Simulation summary

WSi2 (Fddd) | vdW-DF3-opt1 | unit cell volume (24 atoms) 324.4 Å³ | volume per atom 13.52 Å³
Ba2SbAsO7 (Imma) | DFT (PBEsol) | conventional cell volume 607.8 Å³ | number of atoms in the cell 44
Nb2AuB2 (Cmmm) | PET-OMAD-S (machine-learned potential) | cell volume (Z = 2) 125.7 Å³
nickel chromium oxide Ni2CrO5 (I41/amd) | r²SCAN+U | volume of the unit cell (Z = 4) 372.5 Å³
scandium yttrium indium oxide ScY2InO6 (R3) | DFT-LDA | unit cell volume (hexagonal axes, 30 atoms) 381.6 Å³
sodium samarium bromide Na3SmBr6 (R-3) | r2SCAN meta-GGA | unit cell volume (hexagonal axes) 957.8 Å³ | number of atoms in the cell 30
Zn2VO4 (C2/m) | r²SCAN+U | cell volume V (14 atoms) 146.3 Å³ | volume per atom 10.45 Å³
zinc indium aluminum oxide Zn2InAl3O8 (R-3m) | MACE-MPA-0 (machine-learned potential) | unit cell volume (hexagonal axes) 447.6 Å³ | number of formula units Z 3
Hg4S2SeTe (R3m) | Stillinger-Weber (force field) | volume of the conventional unit cell (hexagonal axes) 665.5 Å³ | number of formula units Z 3
Suzuki-type Li6MgCl8 (Fm-3m) | PET-MAD-S 1.6 (machine-learned potential) | unit-cell volume 1085 Å³ | number of formula units Z 4
RbLiIn2I8 (P-3) | r²SCAN+rVV10 | conventional cell volume 490.8 Å³ | number of formula units Z 1 | volume per atom 40.90 Å³
LaAg3Ga (I4mm) | r2SCAN meta-GGA | cell volume V 217.4 Å³ | number of formula units Z 2
Sc6SiS5 (C2/m) | r2SCAN meta-GGA | unit-cell volume (Z = 2) 437.0 Å³ | volume per atom 18.21 Å³
lutetium copper tin selenide Lu3CuSnSe7 (P63) | MACE-MPA-0 (machine-learned potential) (remark: doubtful) | conventional cell volume 569.7 Å³ | number of formula units Z 2
strontium hafnium lead oxide Sr3Hf2PbO9 (P-3m1) | PBEsol0 | volume of the unit cell (15 atoms) 208.9 Å³ | volume per atom 13.93 Å³
Ca8N2Bi2TeSe (Amm2) | HSE06 hybrid DFT | unit cell volume 726.6 Å³ | number of atoms in the cell 28